WPt9Cu2 (P4/mmm) by r²SCAN -> intraband plasma frequency 4.14 eV, r.m.s. Fermi speed 3.15 ×10⁵ m/s, λ × ρ0 9.92 ×10⁻¹⁶ Ω m², minimum unscreened plasma frequency 3.35 eV, ħω_p (max) 4.49 eV, best-axis ρλ 8.73 ×10⁻¹⁶ Ω m²
LaAu2Zn5 (Immm) by r²SCAN -> intraband plasma frequency 5.44 eV, r.m.s. Fermi speed 6.88 ×10⁵ m/s, λ × ρ0 12.0 ×10⁻¹⁶ Ω m², minimum unscreened plasma frequency 4.44 eV, ħω_p (max) 6.03 eV, best-axis ρλ 9.48 ×10⁻¹⁶ Ω m²
Ca2Ir3Ge4 (Cmce, #64) by r²SCAN -> intraband plasma frequency 2.99 eV, r.m.s. Fermi speed 3.19 ×10⁵ m/s, λ × ρ0 20.4 ×10⁻¹⁶ Ω m², minimum unscreened plasma frequency 2.23 eV, ħω_p (max) 3.34 eV, best-axis ρλ 16.8 ×10⁻¹⁶ Ω m²
BaGaN (Cm) by r²SCAN -> intraband plasma frequency 2.06 eV, r.m.s. Fermi speed 3.36 ×10⁵ m/s, λ × ρ0 46.6 ×10⁻¹⁶ Ω m², minimum unscreened plasma frequency 0.85 eV, ħω_p (max) 2.51 eV, best-axis ρλ 31.3 ×10⁻¹⁶ Ω m²
Tl2InUTe4 (P2/m) by r²SCAN+rVV10 -> intraband plasma frequency 1.48 eV, r.m.s. Fermi speed 3.13 ×10⁵ m/s, λ × ρ0 81.3 ×10⁻¹⁶ Ω m², minimum unscreened plasma frequency 0.67 eV, ħω_p (max) 2.05 eV, best-axis ρλ 43.8 ×10⁻¹⁶ Ω m²
Sc4SiTe2Se (P2/m, #10) by r²SCAN -> intraband plasma frequency 3.32 eV, r.m.s. Fermi speed 4.52 ×10⁵ m/s, λ × ρ0 21.1 ×10⁻¹⁶ Ω m², minimum unscreened plasma frequency 2.47 eV, ħω_p (max) 3.68 eV, best-axis ρλ 17.1 ×10⁻¹⁶ Ω m²
Sr3Al4 (Cmcm, #63) by r²SCAN -> intraband plasma frequency 2.60 eV, r.m.s. Fermi speed 3.65 ×10⁵ m/s, λ × ρ0 29.2 ×10⁻¹⁶ Ω m², minimum unscreened plasma frequency 1.27 eV, ħω_p (max) 3.69 eV, best-axis ρλ 15.7 ×10⁻¹⁶ Ω m²
ZnCrN2 (Pna21) by r²SCAN -> intraband plasma frequency 0.75 eV, r.m.s. Fermi speed 1.74 ×10⁵ m/s, λ × ρ0 186 ×10⁻¹⁶ Ω m², minimum unscreened plasma frequency 0.51 eV, ħω_p (max) 0.93 eV, best-axis ρλ 142 ×10⁻¹⁶ Ω m²
Y4AgSe2S (P2/m, #10) by r²SCAN -> intraband plasma frequency 3.10 eV, r.m.s. Fermi speed 3.84 ×10⁵ m/s, λ × ρ0 21.4 ×10⁻¹⁶ Ω m², minimum unscreened plasma frequency 2.76 eV, ħω_p (max) 3.52 eV, best-axis ρλ 17.0 ×10⁻¹⁶ Ω m²
Y3ScGa12 (P4/mmm, #123) by r²SCAN -> intraband plasma frequency 6.45 eV, r.m.s. Fermi speed 8.28 ×10⁵ m/s, λ × ρ0 10.7 ×10⁻¹⁶ Ω m², minimum unscreened plasma frequency 6.38 eV, ħω_p (max) 6.48 eV, best-axis ρλ 10.6 ×10⁻¹⁶ Ω m²
La3Pd2Ge7 (P2/m, #10) by r²SCAN -> intraband plasma frequency 3.33 eV, r.m.s. Fermi speed 5.23 ×10⁵ m/s, λ × ρ0 24.8 ×10⁻¹⁶ Ω m², minimum unscreened plasma frequency 2.55 eV, ħω_p (max) 3.77 eV, best-axis ρλ 19.1 ×10⁻¹⁶ Ω m²
Ca2LaMg (I4/mmm, #139) by r²SCAN -> intraband plasma frequency 0.91 eV, r.m.s. Fermi speed 1.56 ×10⁵ m/s, λ × ρ0 101 ×10⁻¹⁶ Ω m², minimum unscreened plasma frequency 0.88 eV, ħω_p (max) 0.97 eV, best-axis ρλ 89.0 ×10⁻¹⁶ Ω m²
NbPdPt (Imm2, #44) by r²SCAN -> intraband plasma frequency 6.13 eV, r.m.s. Fermi speed 6.23 ×10⁵ m/s, λ × ρ0 8.39 ×10⁻¹⁶ Ω m², minimum unscreened plasma frequency 4.06 eV, ħω_p (max) 7.74 eV, best-axis ρλ 5.39 ×10⁻¹⁶ Ω m²
LaPd2Zn9 (I41/amd) by r²SCAN -> intraband plasma frequency 3.01 eV, r.m.s. Fermi speed 3.44 ×10⁵ m/s, λ × ρ0 20.9 ×10⁻¹⁶ Ω m², minimum unscreened plasma frequency 2.81 eV, ħω_p (max) 3.10 eV, best-axis ρλ 20.2 ×10⁻¹⁶ Ω m²
Sc4NiIr2Zn (R-3m, #166) by r²SCAN -> intraband plasma frequency 4.44 eV, r.m.s. Fermi speed 4.59 ×10⁵ m/s, λ × ρ0 12.1 ×10⁻¹⁶ Ω m², minimum unscreened plasma frequency 4.16 eV, ħω_p (max) 4.57 eV, best-axis ρλ 11.6 ×10⁻¹⁶ Ω m²
Sr6Pd2Pt (Pnnm, #58) by r²SCAN -> intraband plasma frequency 1.70 eV, r.m.s. Fermi speed 3.38 ×10⁵ m/s, λ × ρ0 62.4 ×10⁻¹⁶ Ω m², minimum unscreened plasma frequency 1.44 eV, ħω_p (max) 1.84 eV, best-axis ρλ 53.0 ×10⁻¹⁶ Ω m²